Calculated properties

## C12H8Hg2I4N6 [P-1]
r2SCAN + SOC results
electronic band gap at the r2SCAN+SOC level: 1.06 eV

## LaZn5(10-10)/CaAgAs(10-10)
r2SCAN+rVV10 results
shortest film–substrate distance: 2.47 Å

## ZrNbV4 [Cm]
PET-OMAD-S (machine-learned potential) results
compression modulus: 144 GPa

## RhSbSe4 [C2/m]
r2SCAN+rVV10 results
compression modulus: 41 GPa